First-principles data

Calculations on HfCrN<sub>2</sub> [#164] with PET-OMat-S (machine-learned potential) yield a unit cell volume (4 atoms) of 42.73 Å³ and a volume per atom of 10.68 Å³.

Calculations on Mo<sub>4</sub>N<sub>3</sub> [#139] with DFT-PBEsol yield a unit cell volume (14 atoms) of 150.1 Å³.

With GFN1-xTB (tight binding), we obtain for PbGeSi14 [P-4m2] a volume of the unit cell of 370.4 Å³, a number of formula units Z of 1 and a volume per atom of 23.15 Å³.

Calculations on K<sub>2</sub>PdC<sub>2</sub> [#164] with PET-MAD-S 1.6+D3(BJ) (machine-learned potential) yield a unit cell volume (5 atoms) of 115.9 Å³.

With DFT (r2SCAN), we obtain for WC-type hafnium monosulfide a unit cell volume (2 atoms) of 34.24 Å³.

With EAM (force field), we obtain for FeCoNiAl [#99] a volume of the unit cell (Z = 1) of 49.14 Å³.

Calculations on NiAuSn<sub>6</sub> [#148] with DFT-PBEsol yield a conventional cell volume (hexagonal axes, Z = 3) of 563.0 Å³.

With PET-MAD-S 1.6 (machine-learned potential), we obtain for MgY<sub>2</sub>Ag [#123] a unit-cell volume of 103.0 Å³ and a number of formula units Z of 1.